Simulation summary

crystal & space group & functional & volume of the conventional unit cell [Å³] & number of atoms in the cell & volume per atom [Å³] \\
\hline
Y3NbO7 & Imma & r2SCAN meta-GGA & 590.5 & 44 & 13.42 \\